{"formula": "L12 IrMn₃", "case": "dilute Zn solute", "xc": "DFT-r2SCAN", "remark": "it replaces Mn", "heat of solution ΔH_sol at the solubility limit [eV]": -0.07, "volume change ΔV [Å³ per solute atom]": -0.6}
{"formula": "delta-Ni₂Si", "case": "dilute Zr solute", "xc": "DFT-r2SCAN", "remark": "it replaces Si", "heat of solution ΔH_sol at the solubility limit [eV]": 1.88, "volume change ΔV [Å³ per solute atom]": 10.4}
{"formula": "Mn3Al9Si", "sg": "P63/mmc", "case": "dilute B solute on Si's site", "xc": "DFT-r2SCAN", "heat of solution ΔH_sol at the solubility limit [eV]": 1.05, "volume change ΔV [Å³ per solute atom]": -8.3, "impurity magnetic moment [μB]": -0.1}
{"formula": "MnP-type PdSi", "case": "dilute Sr solute", "xc": "DFT-r2SCAN", "remark": "it replaces Si", "heat of solution ΔH_sol at the solubility limit [eV]": 3.15, "volume change ΔV [Å³ per solute atom]": 17.2}
{"formula": "lautite (CuAsS)", "case": "dilute V solute", "xc": "DFT-r2SCAN", "remark": "it replaces Cu", "heat of solution ΔH_sol at the solubility limit [eV]": 3.05, "volume change ΔV [Å³ per solute atom]": 6.2, "impurity magnetic moment [μB]": 2.1}
{"formula": "Ru₇Co", "sg": "P6̄m2, No. 187", "case": "dilute Se solute", "xc": "DFT-r2SCAN", "remark": "it replaces Ru", "heat of solution ΔH_sol at the solubility limit [eV]": 2.25, "volume change ΔV [Å³ per solute atom]": 2.7}
{"formula": "Ni₃B", "sg": "Pnma, No. 62", "case": "dilute Ir solute", "xc": "DFT-r2SCAN", "remark": "it replaces Ni", "heat of solution ΔH_sol at the solubility limit [eV]": 0.12, "volume change ΔV [Å³ per solute atom]": 4.5}
{"formula": "MnPt", "sg": "P4/mmm", "case": "dilute P solute", "xc": "DFT-r2SCAN", "remark": "it replaces Mn", "heat of solution ΔH_sol at the solubility limit [eV]": 2.26, "volume change ΔV [Å³ per solute atom]": 1.1}